Computed values

DFT (r2SCAN) predicts that SrCu2Ga (space group No. 59) has an energy above hull of 16 meV/atom, a cohesive energy of 3.37 eV/atom, a states at Fermi level of 0.46 per eV per atom, an unenhanced Sommerfeld coefficient of 4.28 mJ/(mol K²) and a density of 5.73 g/cm³.
DFT (r2SCAN) predicts that AuZnGa (space group F-43m) has an energy above hull of 0.0 meV/atom, a cohesive energy of 2.79 eV/atom, a states at Fermi level of 0.32 per eV per atom, an unenhanced Sommerfeld coefficient of 2.28 mJ/(mol K²), a density of 10.02 g/cm³ and a formation energy with spin-orbit coupling of -0.236 eV/atom.
DFT (r2SCAN) predicts that La5Ag3 (space group No. 193) has an energy above hull of 45 meV/atom, a cohesive energy of 3.69 eV/atom, a states at Fermi level of 1.15 per eV per atom, an unenhanced Sommerfeld coefficient of 21.60 mJ/(mol K²) and a density of 6.84 g/cm³.
DFT (r2SCAN) gives LaYAu2 (space group No. 123) an energy above hull of 52 meV/atom, a cohesive energy of 4.60 eV/atom, a states at Fermi level of 0.65 per eV per atom, an unenhanced Sommerfeld coefficient of 6.08 mJ/(mol K²), a density of 10.41 g/cm³ and a formation energy with spin-orbit coupling of -0.903 eV/atom.
DFT (r2SCAN) predicts that V12WAl3 (space group No. 47) has an energy above hull of 84 meV/atom, a cohesive energy of 4.81 eV/atom, a states at Fermi level of 1.19 per eV per atom, an unenhanced Sommerfeld coefficient of 45.1 mJ/(mol K²), a density of 6.60 g/cm³ and a formation energy with spin-orbit coupling of -0.136 eV/atom.
DFT (r2SCAN) predicts that CaLaMgIn (space group No. 216) has an energy above hull of 35 meV/atom, a cohesive energy of 2.95 eV/atom, a states at Fermi level of 0.41 per eV per atom, an unenhanced Sommerfeld coefficient of 3.84 mJ/(mol K²) and a density of 4.39 g/cm³.
DFT (r2SCAN) predicts that Fe3InSnS2 (space group R-3m) has an energy above hull of 126 meV/atom, a cohesive energy of 3.89 eV/atom, a states at Fermi level of 0.34 per eV per atom, an unenhanced Sommerfeld coefficient of 5.53 mJ/(mol K²), a density of 6.51 g/cm³ and a formation energy with spin-orbit coupling of -0.242 eV/atom.
DFT (r2SCAN) predicts that Ti2Nb4C3As3 (space group No. 15) has an energy above hull of 0.0 meV/atom, a cohesive energy of 6.42 eV/atom, a states at Fermi level of 0.25 per eV per atom, an unenhanced Sommerfeld coefficient of 7.0 mJ/(mol K²) and a density of 7.21 g/cm³.